First-principles data

Task: estimate the r2SCAN meta-GGA result for rhombohedral Sc$_2$N [R-3m].
Answer: minimum over directions of the phonon-limited resistivity ρ at 300 K (r2SCAN, with SOC correction if any) 24.06 micro-ohm cm

Task: estimate the r2SCAN meta-GGA result for cubic Sr$_3$Rh$_4$Si$_4$ [I-43m].
Answer: minimum over directions of the phonon-limited resistivity ρ at 300 K (r2SCAN, with SOC correction if any) 81.54 micro-ohm cm

Task: estimate the r2SCAN meta-GGA result for orthorhombic La$_2$NiSi [Amm2].
Answer: minimum over directions of the phonon-limited resistivity ρ at 300 K (r2SCAN, with SOC correction if any) 195.11 micro-ohm cm

Task: estimate the r2SCAN meta-GGA result for Sc3GaN2 [P63/mmc].
Answer: minimum over directions of the phonon-limited resistivity ρ at 300 K (r2SCAN, with SOC correction if any) 33.96 micro-ohm cm